Computed values

monoclinic calcium pyroniobate, (100) surface, half a layer of O termination above Nb, from the bulk band edges | r2SCAN | surface ionisation energy 6.8 eV
SnGe$_{3}$ (space group Imm2), (110) surface, hydrogen-terminated film, 11.9 Å thick | r2SCAN | surface ionisation energy 4.5 eV
C$_{7}$H$_{9}$Cl$_{4}$Hg$_{2}$NO (space group P$\bar{1}$), (100) surface, H termination above Cl, O, H, Cl, C, H and HgC$_{3}$H$_{3}$, from the bulk band edges | HSE06 | surface ionisation energy 8.0 eV
PbHgCd$_{4}$O$_{4}$(BO$_{3}$)$_{2}$ (space group Pnma), (110) surface | r2SCAN | surface ionisation energy 6.0 eV
Li$_{3}$LaN$_{2}$ (space group Ia$\bar{3}$), (111) surface | r2SCAN | surface ionisation energy 2.4 eV
InAl$_{4}$S$_{7}$ (space group Pmn2$_{1}$), (100) surface, AlS$_{2}$ termination above AlS, from the bulk band edges | r2SCAN | surface ionisation energy 6.3 eV
Rb$_{2}$YScS$_{4}$, (11$\bar{2}$0) thin film, ~8 Å thick | HSE12 | ionisation energy 5.3 eV
K$_{4}$CdAsP (space group P2$_{1}$/m), (001) surface | r2SCAN | surface ionisation energy 2.6 eV
Zn$_{5}$In$_{2}$Te$_{8}$ (space group I$\bar{4}$m2), (100) surface | r2SCAN+rVV10 | surface ionisation energy 5.4 eV
La$_{2}$ZnCrO$_{6}$ (space group R$\bar{3}$), (11$\bar{2}$0) surface, slab thickness = 8.3 Å | r2SCAN | surface ionisation energy 5.0 eV
BaCuTeF (space group P4/nmm), (101) surface, Te termination above CuF, from the bulk band edges | HSE06 | surface ionisation energy 4.5 eV
serrabrancaite (MnPO$_{4}$·H$_{2}$O), (001) surface, half a layer of Mn termination above O, from the bulk band edges | r2SCAN+U | surface ionisation energy 7.5 eV
Ca3GeN3 (space group R-3), (0001) surface, ending in 3 Ca over GeN3, from the bulk band edges | r2SCAN | surface ionisation energy 2.2 eV
Ca2MnWO6 (space group P21/c), (010) surface, ending in O over O, from the bulk band edges | HSE06 | surface ionisation energy 6.1 eV
BaLa$_{2}$NiO$_{5}$ (space group Immm), (010) surface, 2 O termination above BaLa$_{2}$NiO, from the bulk band edges | r2SCAN+U | surface ionisation energy 5.2 eV
hexagonal plutonium(III) hydride (space group P6$_{3}$/mmc), (10$\bar{1}$0) surface, half a layer of H termination above PuH$_{2}$, from the bulk band edges | HSE06 | surface ionisation energy 5.1 eV
Na$_{4}$CoO$_{4}$ (space group P$\bar{1}$), (10$\bar{1}$) surface, Na termination above NaO, from the bulk band edges | r2SCAN+U | surface ionisation energy 3.8 eV
Ag$_{3}$P$_{11}$ (space group Cm), (20$\bar{1}$) surface, P termination above Ag, from the bulk band edges | r2SCAN | surface ionisation energy 5.0 eV
10H-zinc monosulfide, (10$\bar{1}$0) surface, Zn$_{3}$S$_{3}$ termination above Zn$_{4}$S$_{4}$, from the bulk band edges | HSE06 | surface ionisation energy 7.0 eV [lab value: ZnS (phase not stated): surface ionisation energy 7.5 eV]
niobium(IV) oxide (NbO$_{2}$) (space group I4$_{1}$/a), (100) surface, 2 O termination above Nb, from the bulk band edges | r2SCAN | surface ionisation energy 5.2 eV
ScIn$_{2}$N$_{3}$ (space group P3m1), (11$\bar{2}$0) surface, slab thickness = 7.0 Å | r2SCAN | surface ionisation energy 4.8 eV
TlInSe, (100) thin film, about 11 Å thick, orientation given in the ordered crystal's axes, with potassium in place of the outermost thallium | r2SCAN | ionisation energy 2.3 eV
pyrochlore dysprosium stannate, (110) surface, half a layer of O termination above half a layer of DySn, half a layer of O and DySnO$_{3}$, from the bulk band edges | r2SCAN (remark: 4f levels left out) | surface ionisation energy 6.5 eV
Ge$_{7}$Si$_{9}$ (space group Pm), (001) surface, 4 Ge termination above 4 Si, from the bulk band edges | HSE06 | surface ionisation energy 5.1 eV